When In2NP in P3m1 is calculated with r2SCAN+D4, the unit cell volume is 241.6 Å³ and the number of atoms in the cell is 12.
When LiMgAs in F-43m is calculated with MS2, the unit cell volume is 233.5 Å³, the number of formula units Z is 4 and the volume per atom is 19.46 Å³.
We ran GGA-PBEsol on orthorhombic Al₄Ga in Cmcm and found that its volume of the conventional unit cell (20 atoms) is 329.2 Å³.
We ran optB88-vdW on rhombohedral TiBaH₄ in R3̄m and found that its unit-cell volume (hexagonal axes) is 212.6 Å³, its number of formula units Z is 3 and its volume per atom is 11.81 Å³.
We ran r2SCAN meta-GGA on orthorhombic SnAu₂BaS₄ in I222 and found that its volume of the unit cell (Z = 2) is 428.6 Å³.
When Y2Co2GeC in Immm is calculated with r2SCAN meta-GGA, the cell volume V (12 atoms) is 203.2 Å³ and the volume per atom is 16.93 Å³.
When tetragonal AlGa₃As₄ in I4̄2m is calculated with r2SCAN meta-GGA, the cell volume V is 364.5 Å³ and the number of formula units Z is 2.
When monoclinic PdRb₂SSe in Cm is calculated with HSE06 hybrid DFT, the volume of the conventional unit cell (Z = 8) is 1130 Å³ and the volume per atom is 28.25 Å³.
When cubic yttrium oxide is calculated with r2SCAN meta-GGA, the volume of the unit cell is 1194 Å³ and the number of formula units Z is 16.
We ran revPBE on 2H-SiGe and found that its unit-cell volume is 89.70 Å³ and its number of atoms in the cell is 4.
We ran r2SCAN meta-GGA on tetragonal Sb₂CrO₂Se₃ in I4/mmm and found that its conventional cell volume (Z = 2) is 286.9 Å³.
We ran PET-OMat-S (machine-learned potential) on CsSnBr2Cl in P4/mmm and found that its unit cell volume is 196.6 Å³, its number of formula units Z is 1 and its volume per atom is 39.32 Å³.
When cotunnite tantalum oxynitride is calculated with r2SCAN meta-GGA, the cell volume is 113.4 Å³ and the number of formula units Z is 4.
We ran AM05 on orthorhombic AlWS₄ in Cmmm and found that its unit cell volume (Z = 2) is 225.4 Å³ and its volume per atom is 18.78 Å³.
We ran MS2 on hexagonal Ag₃Cl₂Br in P6̄m2 and found that its unit cell volume (6 atoms) is 134.5 Å³.
When orthorhombic Sr₃LuB₃O₉ in Cmc2₁ is calculated with HSE06 hybrid DFT, the unit cell volume is 814.7 Å³ and the number of formula units Z is 4.
We ran DFT-LDA on CsCl-type LiMg and found that its volume of the conventional unit cell (2 atoms) is 37.91 Å³.
When monoclinic MoW₃Si₈ in P2/m is calculated with PET-MAD-S 1.6 (machine-learned potential), the volume of the conventional unit cell is 159.7 Å³ and the number of formula units Z is 1.
When monoclinic BeMn₅Te₆ in Cm is calculated with HSE06 hybrid DFT (remark: not the ground state), the volume of the unit cell is 742.8 Å³ and the number of atoms in the cell is 24.
We ran r2SCAN meta-GGA on LiTaO3 in Pnma and found that its cell volume is 202.8 Å³, its number of formula units Z is 4 and its volume per atom is 10.14 Å³.
When tetragonal FeMg₃₀CaO₃₂ in P4/mmm is calculated with r2SCAN+U, the unit cell volume (Z = 1) is 606.7 Å³.
We ran r2SCAN+D4 on orthorhombic NiLu in Pnma and found that its cell volume V (8 atoms) is 146.2 Å³.
When KLiTe in P4/nmm is calculated with rev-vdW-DF2, the cell volume is 176.8 Å³, the number of formula units Z is 2 and the volume per atom is 29.46 Å³.
When cubic Be₂RhMn in Fm3̄m is calculated with r2SCAN meta-GGA, the cell volume (16 atoms) is 168.8 Å³.